Computed values

## Li3AuO2 (space group Ibam, #72)
DFT (r2SCAN) results
clamped-ion permittivity ε∞ computed with the r2SCAN functional: 5.56

## AgCuAl2 (space group Pmm2, #25)
MACE-MPA-0 (machine-learned potential) results
B0: 98 GPa

## RbSeO2F (space group P3_1, #144)
DFT (r2SCAN) results
calculated density: 3.95 g/cc
formation energy ΔEcp relative to the most competing phases: -38 meV/atom
cohesive energy Ec: 3.63 eV atom⁻¹

## Zr5SiSb3 (space group P63/mcm)
PET-MAD corrected by r2SCAN results
melting enthalpy normalized to the cold crystal's volume: 2.67 kJ/cm³

## Cs2ZrF6 (space group Fm-3m)
DFT (r2SCAN) results
calculated volume deformation potential aV of the bandgap: 0.17 eV
band gap pressure coefficient: -11.3 meV per GPa
calculated change in the minimum direct gap per unit volumetric strain: 0.17 eV

## SiPb (space group Fm-3m, #225)
DFT (PBE) results
remark: without LO-TO splitting
highest phonon wavenumber at q = 0 (without LO–TO splitting): 171 cm-1

## Na3SbBr6 (space group R-3, #148)
r2SCAN+rVV10 results
calculated density: 3.65 g/cc
formation energy ΔEcp relative to the most competing phases: 37 meV/atom
cohesive energy Ec: 2.82 eV atom⁻¹

## SrB6 (space group Pm-3m, #221)
DFT (PBEsol) results
calculated density: 3.477 g/cc
mean NN distance: 1.890 Å
cell parameter a: 4.176 Å
avg. NN distance at the Sr site (24 neighbors): 3.072 Å
experimental value: density = 3.39 g/cm³, a = 4.2 Å (CaB6 type (D21))

## LiBiCl4 (space group P2_1/c, #14)
r2SCAN+rVV10 results
remark: without LO-TO splitting
highest phonon wavenumber at q = 0 (without LO–TO splitting): 293 cm-1

## half-Heusler TiPtGe (space group F-43m), at 12 GPa
DFT (PBEsol) results
G_Hill: 69.92 GPa
polycrystalline Young's modulus (Hill): 189.8 GPa
stiffness matrix element C11: 282.8 GPa
stiffness matrix element C12: 191.7 GPa
stiffness matrix element C44: 93.18 GPa

## VNb2CN2 (space group I4/mmm, #139)
DFT (PBEsol) results
calculated band gap: 0.00 eV

## CuFe(CO3)2 (space group P-1, #2)
r2SCANh results
calculated density: 4.19 g/cc

## Sr4BN3F2 (space group R-3m, #166)
r2SCAN+rVV10 results
calculated density: 4.11 g/cc
formation energy ΔEcp relative to the most competing phases: 83 meV/atom
cohesive energy Ec: 5.04 eV atom⁻¹

## Nb2CAs MAX phase (space group P6_3/mmc, #194)
DFT (r2SCAN) results
volume per atom: 14.4 Å3/atom

## Pb2MnTe2I2 (space group R-3m, #166)
r2SCAN+rVV10 results
volume per atom: 34.3 Å3/atom

## TaMn2B4 (space group Immm, #71)
r2SCAN, from the Fermi surface results
⟨ħω_p⟩: 3.99 eV